Simulation summary

When rhombohedral Hf2 Sb1 Se2 (R-3m, #166) is calculated with r²SCAN+rVV10, the distance to the convex hull is 131 meV/atom, the cohesive energy Ec is 5.37 eV/atom, the N(EF) is 0.41 per eV per atom, the Sommerfeld constant without mass enhancement is 4.80 mJ/(mol K²), the density ρ is 8.48 g/cm³ and the formation enthalpy with spin-orbit coupling is -1.054 eV/atom.

When tetragonal Cr1 Ga1 Zn2 (P4/mmm, #123) is calculated with DFT (r2SCAN), the distance to the convex hull is 37 meV/atom, the cohesive energy Ec is 2.38 eV/atom, the N(EF) is 0.28 per eV per atom, the Sommerfeld constant without mass enhancement is 2.60 mJ/(mol K²) and the density ρ is 7.32 g/cm³.

When monoclinic As1 C2 Sc6 Se3 (C2/m, #12) is calculated with DFT (r2SCAN), the distance to the convex hull is 22 meV/atom, the cohesive energy Ec is 5.65 eV/atom, the N(EF) is 0.22 per eV per atom, the Sommerfeld constant without mass enhancement is 6.2 mJ/(mol K²) and the density ρ is 4.72 g/cm³.

When monoclinic Mn1 Sb1 Se1 (P2₁/c, #14) is calculated with DFT (r2SCAN), the distance to the convex hull is 216 meV/atom, the cohesive energy Ec is 3.18 eV/atom, the N(EF) is 0.24 per eV per atom, the Sommerfeld constant without mass enhancement is 1.68 mJ/(mol K²), the density ρ is 5.92 g/cm³ and the formation enthalpy with spin-orbit coupling is -0.410 eV/atom.

When MnRh2Pt (I-4m2) is calculated with DFT (r2SCAN), the distance to the convex hull is 50 meV/atom, the cohesive energy Ec is 5.28 eV/atom, the N(EF) is 0.78 per eV per atom, the Sommerfeld constant without mass enhancement is 7.36 mJ/(mol K²), the density ρ is 13.34 g/cm³ and the formation enthalpy with spin-orbit coupling is -0.327 eV/atom.

We ran DFT (r2SCAN) on orthorhombic N1 Ni1 Sc3 (Cmcm, #63) and found that its distance to the convex hull is 90 meV/atom, its cohesive energy Ec is 5.30 eV/atom, its N(EF) is 0.64 per eV per atom, its Sommerfeld constant without mass enhancement is 7.55 mJ/(mol K²) and its density ρ is 4.36 g/cm³.

When orthorhombic La1 Mn5 P3 (Cmcm, #63) is calculated with DFT (r2SCAN), the distance to the convex hull is 41 meV/atom, the cohesive energy Ec is 4.09 eV/atom, the N(EF) is 0.41 per eV per atom, the Sommerfeld constant without mass enhancement is 8.73 mJ/(mol K²) and the density ρ is 6.01 g/cm³.

We ran DFT (r2SCAN) on monoclinic Ba7 Pd5 (C2/m, #12) and found that its distance to the convex hull is 38 meV/atom, its cohesive energy Ec is 3.38 eV/atom, its N(EF) is 0.50 per eV per atom, its Sommerfeld constant without mass enhancement is 14.0 mJ/(mol K²) and its density ρ is 5.61 g/cm³.

We ran DFT (r2SCAN) on ScNi2In2 (P-3m1) and found that its distance to the convex hull is 13 meV/atom, its cohesive energy Ec is 4.03 eV/atom, its N(EF) is 0.34 per eV per atom, its Sommerfeld constant without mass enhancement is 3.95 mJ/(mol K²) and its density ρ is 7.42 g/cm³.

When tetragonal Au1 Ca4 Pt3 (P4/mmm, #123) is calculated with DFT (r2SCAN), the distance to the convex hull is 33 meV/atom, the cohesive energy Ec is 4.52 eV/atom, the N(EF) is 0.21 per eV per atom, the Sommerfeld constant without mass enhancement is 4.00 mJ/(mol K²), the density ρ is 9.10 g/cm³ and the formation enthalpy with spin-orbit coupling is -0.863 eV/atom.

When monoclinic F5 Ge1 Se2 (C2/m, #12) is calculated with r²SCAN+rVV10, the distance to the convex hull is 32 meV/atom, the cohesive energy Ec is 3.61 eV/atom, the N(EF) is 0.12 per eV per atom, the Sommerfeld constant without mass enhancement is 2.24 mJ/(mol K²) and the density ρ is 4.24 g/cm³.

When BiAuOS (C2/m) is calculated with DFT (r2SCAN), the distance to the convex hull is 29 meV/atom, the cohesive energy Ec is 3.56 eV/atom, the N(EF) is 0.008 per eV per atom, the Sommerfeld constant without mass enhancement is 0.08 mJ/(mol K²), the density ρ is 10.07 g/cm³ and the formation enthalpy with spin-orbit coupling is -0.574 eV/atom.